compound; symmetry; theory; cell volume V [Å³]; number of formula units Z; volume per atom [Å³]
Ba2HfO4; I4/mmm; HSE06 hybrid DFT; 233.4; 2; 16.67